First-principles data

r2SCAN run on amorphous Ta51Ni49 (remark: a learned potential made the glass) finished: states at Fermi level = 0.83 per eV per atom, bare Sommerfeld coefficient = 2.4 ×10⁻⁴ k_B/K per atom
r2SCAN run on PdSn4-based alloy with site fractions of 2/4 Ag on the Pd sublattice and 2/16 Ga on the Sn sublattice finished: volume change on forming from the elements = -1.66 %, heat of formation = -0.0879 eV/atom, energy above competing phases = 0.0466 eV/atom
PBEsol+DMFT run on monoclinic CoCu2Al (010) [C2/m, #12], 4.0 Å thin film finished: electronic heat capacity coefficient γ = 42.00 mJ/(mol K²)
r2SCAN run on hexagonal HfNb3S6 [P6322, #182] finished: energy above hull = 23 meV/atom, cohesive energy = 5.77 eV/atom, states at Fermi level = 0.37 per eV per atom, unenhanced Sommerfeld coefficient = 8.6 mJ/(mol K²), density = 5.74 g/cm³, formation energy with spin-orbit coupling = -1.433 eV/atom